Simulation summary

Ti₂Ag₃ (C2/m) / AM05+SOC (remark: another spin order may be lower) / magnetic moment per formula unit 2.23 μB
Ca₆GeN₂Se (Cmmm) / r²SCAN / net magnetic moment 0.00 μB/formula unit
Fe2Pd3Pt3 (Pmmm) / r²SCAN (remark: the magnetic order is undecided) / net moment 9.4 μB per formula unit
CsNdHgSe₃ (Cmcm) / HSE06 (remark: 4f moments left out) / magnetic moment per formula unit 0.00 μB
Ca₂Hf₇O₁₆ (P3̄1m) / r²SCAN / magnetic moment 0.00 μB/formula unit
PbBiVO₅ (C2/m) / r²SCAN / net magnetic moment 0.00 μB/formula unit
Co₂Ru₂NiAg (Amm2) / r²SCAN (remark: another spin order may be lower) / total spin moment per formula unit 5.35 μB
HfZr2C2 (C2/c) / r²SCAN / net magnetic moment 0.00 μB per formula unit
Zn₃SiAs₂Se₂ (P4̄m2) / r²SCAN / total spin moment 0.00 μB/formula unit
Li6VBr4Cl4 (I4/mmm) / rSCAN (remark: another spin order may be lower) / net magnetic moment 3.0 μB/formula unit
Ge₃SbAs₂ (C2/m) / r²SCAN+rVV10 / net magnetic moment 0.00 μB per formula unit
CdGeP2S6 (R3) / r²SCAN+D4 / magnetic moment per formula unit 0.00 μB
MgRh₂Ge (Fm3̄m) / r²SCAN / total spin moment 0.00 μB per formula unit
V4Rh3Pt (Pmma) / r²SCAN / net magnetic moment per formula unit 0.00 μB
Fe5Ga (Cmmm) / r²SCAN / magnetic moment 13.11 μB per formula unit
Sr₂Cr₂O₅ (Pmmm) / HSE06 (remark: another spin order may be lower) / magnetic moment 5.96 μB per formula unit